First-principles data

| Crystal | Symmetry | System | Theory | Remark | Result |
|---|---|---|---|---|---|
| monoclinic BiBSe3O9 | P2_1/c | - | r2SCAN shifted to the HSE06 gap | - | energy at which direct absorption first reaches 1 per micrometre 4.97 eV; calculated E_onset − E_g 0.25 eV; energy at which direct absorption first reaches 10 per micrometre 5.27 eV; direct contribution to the absorption coefficient at 589 nm 0.00 per μm; maximum theoretical PV efficiency for a 0.5-micrometer-thick absorber (direct absorption only) 0.0 % |
| ZrO2-type SnO2 | - | - | r2SCAN | - | total magnetic moment per atom 0.00 μ_B/atom |
| orthorhombic In2SiF6 | Fmmm | - | r2SCAN+rVV10 and r2SCAN | - | peak center of the strongest Raman line 121 cm^-1; percent area of the most intense Raman band 68; differential Raman cross section per unit volume of the strongest line 460 ×10⁻⁹ per cm per sr; summed Raman efficiency ΣS_i (all peaks) 680 ×10⁻⁹ per cm per sr; average electronic dielectric constant 3.32 |
| monoclinic Cs3KRb2Au3Cl3 | Cm | - | optB88-vdW | doubtful: it includes the strain energy of another functional's geometry | enthalpy of mixing ΔH_mix from the R3m end members CsRbAuCl and CsKAuCl 0.776 meV per atom |
| monoclinic Sr2Au2Al | C2/m | - | r2SCAN | - | mean atomic volume 26.7 Å^3/atom |
| monoclinic K2AgAs3Se6 | P2_1/c | Sr_{Ag} | r2SCAN+rVV10 with HSE06 band edges | further charges may be stable | (+1/-1) CTL above the VBM 1.37 eV; (+1/-1) CTL below the CBM 0.77 eV |
| MgRu2O6 | P42/mnm | (110) surface, ending in 2 O over O, from the bulk band edges | HSE06 | - | surface ionisation energy 7.85 eV |
| YAP (YAlO3) | - | Si_{Al} | r2SCAN with HSE06 band edges | - | no-phonon line energy for hole trapping by the defect in charge state -3 6.14 eV; relaxation energy for hole capture in charge state -3 1.18 eV; ⟨ħω⟩ (h⁺ capture, initial q = -3) 60 meV; lower limit on the Huang–Rhys factor for hole capture by a center of charge -3 19.7; PL peak position for radiative hole capture by the -3 charge state 4.96 eV |